Computed values

[r²SCAN+rVV10] SrMgCo2Si2 (P-3m1, #164): volume of the conventional unit cell = 102.5 Å³, number of formula units Z = 1, volume per atom = 17.09 Å³
[SCAN] cubic antiperovskite Sr3SnO: volume of the conventional unit cell (5 atoms) = 135.7 Å³
[DFT-PBEsol] Na3SeF (Pm-3m, #221): volume of the conventional unit cell (5 atoms) = 90.57 Å³, volume per atom = 18.11 Å³
[DFT (LDA)] Sc5AgSe8 (F-43m, #216): volume of the conventional unit cell = 1336 Å³, number of atoms in the cell = 56, volume per atom = 23.86 Å³